Calculations on YCuOTe [P4/nmm] with r²SCAN yield a C$_{11}$ of 170 GPa, a C$_{12}$ of 44.4 GPa, a C$_{13}$ of 52.5 GPa, a C$_{33}$ of 109 GPa, a C$_{44}$ of 17.5 GPa and a C$_{66}$ of 40.4 GPa.